First-principles data

compound	symmetry	system	functional	remark	result	expt.
KCoO2	R-3m	no spin	r²SCAN+U	-	calculated density 4.90 g cm⁻³	KCoO2 (tetragonal, P4/nmm): density 3.65 g/cm³ (powder, directly measured, not X-ray density)
Sc2ZrSe4	C2/m	-	r²SCAN	-	Vzz(Sc) -1.92 ×10²¹ V/m²; Sc quadrupolar asymmetry parameter ηQ 0.02; absolute value of the nuclear quadrupole coupling constant of scandium 10.2 MHz; highest ν_NQR(Sc) 2.19 MHz; Vzz(Zr) -9.34 ×10²¹ V/m²; Zr quadrupolar asymmetry parameter ηQ 0.41	-
hexagonal Ni₂TiSi(112̄0)	#194	ISPIN = 1	r²SCAN	-	work function φ 4.76 eV	-
tetragonal LaNi₂Al₉	#141	-	r²SCAN	-	absorption cross section per unit volume of a small sphere in water from 400 to 700 nm 12 μm²/μm³; absorption cross section per unit volume of a small sphere in water from 700 to 1350 nm 3.2 μm²/μm³	-
cubic Mg₃TiPd₂	#227	-	r²SCAN	-	wavelength at the reflectance minimum 610 nm; R at the reflectance dip 58 %	-
monoclinic Sc₄GeAs₂Se	#10	-	r²SCAN	-	interband ε2 averaged over 800–2500 nm 16	-
C9H7Cl2NO	P-1	-	r²SCAN+rVV10	-	absolute value of the nuclear quadrupole coupling constant of nitrogen 1.23 MHz; highest ν_NQR(N) 0.946 MHz	-
trigonal MgAg₃Zn₈	#156	-	r²SCAN	-	R(450 nm) 74 %; R(550 nm) 71 %; R(633 nm) 68 %; R(650 nm) 68 %	-
LaPdCuGe2	I-4m2	-	r²SCAN	-	resistivity temperature coefficient α at room temperature 0.35 % per K; specific electrical resistance at 77 K 3.0 micro-ohm cm; resistivity of a 8 nm nanowire along the most favorable of the three axes at room temperature 19 micro-ohm cm; current-weighted average electron MFP ⟨ℓ⟩ at room temperature 8.7 nm; Drude scattering time τ at room temperature 11 fs; electronic thermal conductivity LσT at room temperature (Wiedemann–Franz) 46 W/(m·K)	-
InGa4As2Sb3	R3m	-	GGA-PBEsol	-	C33 110.9 GPa; C44 27.73 GPa; νH 0.264; estimated Vickers hardness (empirical correlation) 4.661 GPa; isotropic aggregate VP 4.169 km/s; transverse acoustic velocity vT in polycrystalline form 2.362 km/s	-
orthorhombic Li₁₃Si₄	#55	-	r²SCAN	-	ρλ along the worst axis 158 ×10⁻¹⁶ Ω m²	-
rhombohedral Mg₂SeBr₂	#166	T = 300 K	r²SCAN+rVV10	-	median mean free path of heat carriers 19 nm; median speed of heat-carrying phonons 2.2 km/s; median relaxation time of heat-carrying phonons 7.9 ps	-
rhombohedral barium zirconium borate (BaZr(BO₃)₂)	#148	boron vacancy defect	HSE	further charges may be stable	(+2/+1) thermodynamic transition level above the valence band edge 1.07 eV; (+2/+1) thermodynamic transition level below the conduction band edge 4.98 eV; (+1/−1) thermodynamic transition level above the valence band edge 2.19 eV; (+1/−1) thermodynamic transition level below the conduction band edge 3.86 eV; (−1/−3) thermodynamic transition level above the valence band edge 2.63 eV; (−1/−3) thermodynamic transition level below the conduction band edge 3.43 eV	-
monoclinic KBaB₅O₉	#14	T = 600 K	r²SCAN	-	median group velocity of heat-carrying phonons along the direction of highest thermal conductivity 1.7 km/s; median lifetime of heat-carrying phonons along the direction of highest thermal conductivity 1.5 ps	-
Pd9PtZn2	P4/mmm	-	r²SCAN	-	formation enthalpy -0.23 eV/atom	-
tetragonal Sc₄HfCo₅	#123	-	r²SCAN	-	unscreened plasma frequency 4.24 eV; √⟨v_F²⟩ 5.52 ×10⁵ m/s; ρλ 16.2 ×10⁻¹⁶ Ω m²; smallest principal plasma frequency 3.83 eV; max. plasma freq. 4.43 eV; ρ × λ (best axis) 14.8 ×10⁻¹⁶ Ω m²	-
perovskite KCoF3	Pm-3m	-	r²SCAN	-	lattice constant a 4.051 Å	a = 4.08 Å (perovskite, cubic or pseudocubic cell)
monoclinic C₅H₇AgO₂	#14	-	r²SCAN+rVV10	-	energy above the ground-state hull 188 meV per atom; atomisation energy per atom 4.55 eV/atom; calculated density 2.64 g cm⁻³	-
η-W₃Mn₃C	-	-	r²SCAN	-	DOS(EF) (with SOC) 0.46 per eV per atom; atomisation energy per atom including spin-orbit effects 5.70 eV/atom	-
monoclinic ZrTi₂O₆	#8	conduction electrons	HSE06 + SOC	-	(PF/τ)_max (300 K) 9.5 ×10¹⁰ W/(m K² s); (PF/τ)_max (600 K) 20 ×10¹⁰ W/(m K² s); (PF/τ)_max (900 K) 24 ×10¹⁰ W/(m K² s)	-
orthorhombic magnesium selenite (MgSeO₃)	#62	T = 600 K	r²SCAN	-	κL along a in a single 100 nm grain 2.6 W/(m·K); lattice thermal conductivity along the b axis within a single 100 nm grain 2.9 W/(m·K); intragrain lattice thermal conductivity along c for a grain size of 100 nm 2.7 W/(m·K)	-
tetragonal SrSnF₄	#129	-	r²SCAN+rVV10	-	formation enthalpy -3.36 eV/atom	-
hexagonal NiPt₃	#187	-	r²SCAN	-	stiffness matrix element C11 377 GPa; stiffness matrix element C12 195 GPa; stiffness matrix element C13 176 GPa; stiffness matrix element C33 331 GPa; stiffness matrix element C44 24.5 GPa	-
orthorhombic Ba₂YAlTe₅	#36	-	r²SCAN+rVV10	-	shortest Al–Te distance 2.57 Å; shortest Y–Te distance 2.99 Å; shortest Ba–Te distance 3.43 Å	-